Simulation summary

BaZn3 [Cmcm]; r²SCAN; conventional cell volume (Z = 4): 381.0 Å³; volume per atom: 23.81 Å³